When IrCoTa2Ge2 (Pmc21, no. 26) is calculated with r2SCAN, the conventional cell volume (Z = 2) is 175.9 Å³.
We ran r²SCAN+rVV10 on In2La5Se2 (Cmce, no. 64) and found that its conventional cell volume (Z = 4) is 1081 Å³.
When CdZn4S5 (I-4m2, no. 119) is calculated with PBEsol, the conventional cell volume is 405.2 Å³ and the number of formula units Z is 2.
We ran r2SCAN on In2Pd4Ti3ZrSb2 (C2, no. 5) and found that its conventional cell volume is 482.3 Å³, its number of formula units Z is 2 and its volume per atom is 20.10 Å³.
We ran HSE06+D3(BJ) on In3Te4 (R-3m) and found that its conventional cell volume (hexagonal axes) is 609.5 Å³ and its number of formula units Z is 3.
We ran r2SCAN on Zn16PbSi7O40 (Cm, no. 8) and found that its conventional cell volume (Z = 2) is 1775 Å³.
When SnCa2N2 (C2/m, no. 12) is calculated with r2SCAN, the conventional cell volume (20 atoms) is 334.2 Å³.
When RbCeO5As (C2/c, no. 15) is calculated with r2SCAN, the conventional cell volume (32 atoms) is 547.8 Å³ and the volume per atom is 17.12 Å³.
We ran MS-PBEl on Pb2SiC3 (P3m1) and found that its conventional cell volume (Z = 1) is 97.21 Å³.
We ran r2SCAN on RuMoTaW (P4mm, no. 99) and found that its conventional cell volume is 62.91 Å³, its number of atoms in the cell is 4 and its volume per atom is 15.73 Å³.
We ran LDA on InNbS4 (R-3m) and found that its conventional cell volume (hexagonal axes) is 349.5 Å³ and its number of atoms in the cell is 18.
We ran r2SCAN on VLaN2 (P4/mmm, no. 123) and found that its conventional cell volume (Z = 1) is 54.52 Å³ and its volume per atom is 13.63 Å³.